DFT-r2SCAN gives Ca5AgAu4 [P4/mmm] (remark: metallic, and in good metals electrons carry most of the heat) a Pugh's ratio B/G of 2.57, a longitudinal sound velocity of 3.21 km s⁻¹, a transverse sound velocity of 1.62 km s⁻¹, a Debye-averaged speed of sound of 1.82 km s⁻¹, a Debye temperature θ_D of 188 K and a minimum phonon thermal conductivity of 0.43 W m-1 K-1.
DFT-r2SCAN predicts that Y7PtS5 [Cmcm] (remark: metallic, and in good metals electrons carry most of the heat) has a Pugh's ratio B/G of 1.90, a longitudinal sound velocity of 5.24 km s⁻¹, a transverse sound velocity of 2.92 km s⁻¹, a Debye-averaged speed of sound of 3.25 km s⁻¹, a Debye temperature θ_D of 342 K and a minimum phonon thermal conductivity of 0.77 W m-1 K-1.
r²SCAN+rVV10 gives CuGaTeSe [Cc] a Pugh's ratio B/G of 2.15, a longitudinal sound velocity of 4.23 km s⁻¹, a transverse sound velocity of 2.27 km s⁻¹, a Debye-averaged speed of sound of 2.53 km s⁻¹, a Debye temperature θ_D of 261 K and a minimum phonon thermal conductivity of 0.58 W m-1 K-1.
DFT-r2SCAN predicts that Ti3VNi2 [Pmma] (remark: metallic, and in good metals electrons carry most of the heat) has a Pugh's ratio B/G of 4.03, a longitudinal sound velocity of 5.63 km s⁻¹, a transverse sound velocity of 2.43 km s⁻¹, a Debye-averaged speed of sound of 2.75 km s⁻¹, a Debye temperature θ_D of 339 K and a minimum phonon thermal conductivity of 1.0 W m-1 K-1.
DFT-r2SCAN gives YNiRuGe2 [I-4m2] (remark: metallic, and in good metals electrons carry most of the heat) a Pugh's ratio B/G of 1.95, a longitudinal sound velocity of 5.48 km s⁻¹, a transverse sound velocity of 3.03 km s⁻¹, a Debye-averaged speed of sound of 3.37 km s⁻¹, a Debye temperature θ_D of 393 K and a minimum phonon thermal conductivity of 0.98 W m-1 K-1.
DFT-r2SCAN gives Mg2Sn3O8 [P63mc] a Pugh's ratio B/G of 2.10, a longitudinal sound velocity of 6.20 km s⁻¹, a transverse sound velocity of 3.35 km s⁻¹, a Debye-averaged speed of sound of 3.73 km s⁻¹, a Debye temperature θ_D of 484 K and a minimum phonon thermal conductivity of 1.4 W m-1 K-1.
DFT-r2SCAN gives Ca2RuPtSn4 [Amm2] (remark: metallic, and in good metals electrons carry most of the heat) a Pugh's ratio B/G of 1.98, a longitudinal sound velocity of 4.08 km s⁻¹, a transverse sound velocity of 2.24 km s⁻¹, a Debye-averaged speed of sound of 2.50 km s⁻¹, a Debye temperature θ_D of 263 K and a minimum phonon thermal conductivity of 0.60 W m-1 K-1.
DFT-r2SCAN gives HoMn2Ge2 [I4/mmm] (remark: metallic, and in good metals electrons carry most of the heat) a Pugh's ratio B/G of 1.72, a longitudinal sound velocity of 4.44 km s⁻¹, a transverse sound velocity of 2.54 km s⁻¹, a Debye-averaged speed of sound of 2.82 km s⁻¹, a Debye temperature θ_D of 321 K and a minimum phonon thermal conductivity of 0.78 W m-1 K-1.